First-principles data

Crystal; Symmetry; Method; Remark; Net magnetic moment per formula unit [μB]
RhAl8In8Cu15S32; P2, #3; r2SCANh; -; 2.00
FeZn2; Cmcm; PBEsol+SOC; -; 2.28
Mo2CrLi3O6; C2/m, #12; SOGGA11; not the ground state; 1.72
MnCu7La24O48; C2/m, #12; r2SCAN+U; the magnetic order is undecided; 4.0